r2SCAN meta-GGA predicts that Y4GeSe2S in P2/m, no. 10 has an avg. Im ε_inter for λ from 800 to 2500 nm of 7.2.
r2SCAN meta-GGA predicts that Hf4GaSi in P4/mcc has an avg. Im ε_inter for λ from 800 to 2500 nm of 28.
r2SCAN meta-GGA predicts that SrPd2 in P63/mmc, no. 194 has an avg. Im ε_inter for λ from 800 to 2500 nm of 29.